With r2SCAN, we obtain for HP$_{2}$O$_{3}$ [P1] a density of 1.76 g/cm³ and a cohesive energy of 4.46 eV/atom.

Calculations on a-Te$_{62}$Se$_{22}$Si$_{9}$Ge$_{7}$ with r2SCAN+rVV10 (remark: a learned potential made the glass) yield a density of 5.01 g/cm³.

Calculations on a-Te$_{53}$Ge$_{47}$ with r2SCAN+rVV10 (remark: a learned potential made the glass) yield a density of 5.51 g/cm³.

With r2SCAN, we obtain for Nb$_{2}$CrFe intermetallic [Fm-3m] a density of 8.508 g/cm³, a mean distance to the nearest neighbour of 2.650 Å, a lattice constant a of 6.120 Å and a mean distance from the Nb site to its 8 nearest neighbours of 2.650 Å.

With r2SCAN, we obtain for Li$_{2}$Ni$_{19}$Si$_{6}$O$_{32}$ [R3m] a density of 5.54 g/cm³, an energy above competing phases of 17 meV/atom and a cohesive energy of 5.35 eV/atom.

With r2SCAN, we obtain for Zr26IrP27 [Fm-3m] a density of 5.68 g/cm³, an energy above competing phases of 91 meV/atom, a cohesive energy of 6.00 eV/atom and a states at Fermi level of 0.49 per eV per atom.

With r2SCAN, we obtain for CsThSnP3 [Cmcm] a density of 4.90 g/cm³, an energy above competing phases of 124 meV/atom and a cohesive energy of 4.12 eV/atom.

With r2SCAN, we obtain for NbCrMnGaC$_{2}$ [P-6m2] a density of 6.94 g/cm³, an energy above competing phases of 10 meV/atom, a cohesive energy of 5.50 eV/atom and a states at Fermi level of 0.31 per eV per atom.

Calculations on Nb$_{6}$Co$_{7}$ μ phase with r2SCAN yield a density of 8.94 g/cm³, an energy above competing phases of 37 meV/atom, a cohesive energy of 5.59 eV/atom and a states at Fermi level of 0.88 per eV per atom.

Calculations on CsKAs (cesium potassium arsenide) [P6$_{3}$/mmc] with r2SCAN+rVV10 yield a density of 3.67 g/cm³, an energy above competing phases of 68 meV/atom and a cohesive energy of 2.06 eV/atom.

With r2SCAN, we obtain for ordered Ba$_{2}$SiSe$_{0.5}$S$_{3.5}$ [P1] a density of 3.885 g/cm³, a mean distance to the nearest neighbour of 2.428 Å, a lattice constant a of 6.680 Å, a lattice constant b of 6.844 Å, a lattice constant c of 8.985 Å and a mean distance from Se to its nearest neighbour of 2.263 Å.

Calculations on Sc$_{2}$Ni$_{2}$S$_{7}$ (scandium nickel sulfide) [Fd-3m] with r2SCAN yield a density of 3.730 g/cm³, a mean distance to the nearest neighbour of 2.331 Å, a lattice constant a of 11.54 Å and a mean distance from the S site to its first shell of neighbours of 2.326 Å.

Calculations on CoAu$_{3}$In$_{2}$ intermetallic [Cm] with PBEsol yield a density of 13.19 g/cm³, a mean distance to the nearest neighbour of 2.620 Å, a lattice constant a of 13.71 Å, a lattice constant b of 3.975 Å, a lattice constant c of 8.332 Å and a β of the conventional cell of 102.7 °.

Calculations on a-Al$_{2}$O$_{3}$–Na$_{2}$O (66 mol% Al$_{2}$O$_{3}$, 34 mol% Na$_{2}$O) with r2SCAN+rVV10 (remark: a learned potential made the glass) yield a density of 2.674 g/cm³, a Young's modulus of 88.643 GPa, a mean coordination of the cations of 4.475, a mean bond length of 2.022 Å and a formation energy of -2.932 eV/atom.

Calculations on BiGeAsO$_{6}$ [P312] with r2SCAN yield a density of 7.06 g/cm³ and a cohesive energy of 4.44 eV/atom.

Calculations on Li$_{3}$SbSSe$_{3}$ [R3m] with PBEsol yield a density of 2.813 g/cm³, a mean distance to the nearest neighbour of 2.451 Å, a lattice constant a of 8.685 Å, a lattice constant c of 11.16 Å and a mean distance from the Sb site to its 4 nearest neighbours of 2.445 Å.

Calculations on trigonal IrTe$_{2}$ with r2SCAN+rVV10 yield a density of 10.17 g/cm³, an energy above competing phases of 37 meV/atom, a cohesive energy of 4.51 eV/atom and a states at Fermi level of 0.57 per eV per atom. Experimentally, IrTe2 (P-3m1) has a density of 10.3 g/cm³ (X-ray density).

Calculations on InNbO$_{3}$ (indium niobium oxide) [Fd-3m] with r2SCAN yield a density of 5.74 g/cm³, an energy above competing phases of 67 meV/atom and a states at Fermi level of 0.05 per eV per atom.

Calculations on BSF [Pca2$_{1}$] (non-spin-polarized) with r2SCAN+rVV10 yield a density of 2.48 g/cm³ and a cohesive energy of 5.00 eV/atom.

With r2SCAN+rVV10, we obtain for a-HfO$_{2}$-Ta$_{2}$O$_{5}$-SiO$_{2}$ (molar ratio 88.3:6.4:5.3) (remark: a learned potential made the glass) a density of 8.947 g/cm³, a Young's modulus of 142.765 GPa, a mean coordination of the cations of 6.264, a mean bond length of 2.081 Å and a formation energy of -3.599 eV/atom.

With r2SCAN+rVV10, we obtain for C$_{18}$H$_{10}$Cd$_{2}$N$_{4}$O$_{12}$ [C2/m] (remark: elastically unstable) a density of 2.44 g/cm³.

Calculations on GeSCl2 [Pnna] with r2SCAN yield a density of 2.36 g/cm³, an energy above competing phases of 7 meV/atom and a cohesive energy of 3.19 eV/atom.

Calculations on a-La$_{2}$O$_{3}$–SiO$_{2}$–TiO$_{2}$ (37.9 mol% La$_{2}$O$_{3}$, 48.3 mol% SiO$_{2}$, 13.8 mol% TiO$_{2}$) with a learned potential yield a density of 4.899 g/cm³, a number density of 67.790 atoms/nm³ and a mean coordination of the cations of 6.014.

Calculations on a-Al$_{2}$O$_{3}$–SiO$_{2}$–Ta$_{2}$O$_{5}$ (33.3 mol% Al$_{2}$O$_{3}$, 45 mol% SiO$_{2}$, 21.7 mol% Ta$_{2}$O$_{5}$) with a learned potential yield a density of 4.009 g/cm³, a number density of 69.752 atoms/nm³ and a mean coordination of the cations of 4.461.